Simulation summary

r2SCAN meta-GGA gives O6 Pt1 Ra1 Te1 in P312, #149 a density of states effective mass for electrons of 3.1 m_e, an effective DOS Nc (T = 300 K) of 1.3e+20 per cm³, a spacing of the two lowest CBs of 0.59 eV, a hole eff. mass of 7.5 m_e, a mh* (DOS) of 12 m_e and an effective density of states for holes at T = 300 K of 1.1e+21 per cm³.